Computed values

crystal & symmetry & theory & result \\
\hline
Na2NpPuN4 & P2/m & r2SCAN & elastic shear modulus 44.7 GPa; Young's modulus E 116 GPa; Poisson ratio 0.30; density 8.21 g/cc; bulk modulus B 80.9 GPa; universal elastic anisotropy (A_U) 3.7 \\
Ti15PbRb16O40 & #8 & r2SCAN+U & elastic shear modulus 31 GPa; Young's modulus E 79 GPa \\
Ni4LaSi2 & #140 & r2SCAN & elastic shear modulus 42.6 GPa; Young's modulus E 117 GPa; Poisson ratio 0.38; density 7.33 g/cc; bulk modulus B 159 GPa; universal elastic anisotropy (A_U) 0.72 \\
Al3Co4Sc & #123 & r2SCAN & elastic shear modulus 114 GPa; Young's modulus E 271 GPa; Poisson ratio 0.18; density 6.08 g/cc; bulk modulus B 143 GPa; universal elastic anisotropy (A_U) 0.05 \\
InPd4Ca2As3 & #115 & r2SCAN & elastic shear modulus 26.0 GPa; Young's modulus E 71.5 GPa; Poisson ratio 0.38; density 7.18 g/cc; bulk modulus B 93.3 GPa; universal elastic anisotropy (A_U) 0.21 \\
K3SmSi2O7 & P63/mcm & r2SCAN & elastic shear modulus 43.3 GPa; Young's modulus E 112 GPa; Poisson ratio 0.29; density 3.46 g/cc; bulk modulus B 89.9 GPa; universal elastic anisotropy (A_U) 0.07 \\
Mn4YLaGe4 & #123 & r2SCAN & elastic shear modulus 54.3 GPa; Young's modulus E 133 GPa; Poisson ratio 0.23; density 6.49 g/cc; bulk modulus B 81.5 GPa; universal elastic anisotropy (A_U) 0.05 \\
Al7Cu2Hf3 & #166 & r2SCAN & elastic shear modulus 91.7 GPa; Young's modulus E 223 GPa; Poisson ratio 0.21; density 7.34 g/cc; bulk modulus B 130 GPa; universal elastic anisotropy (A_U) 0.01 \\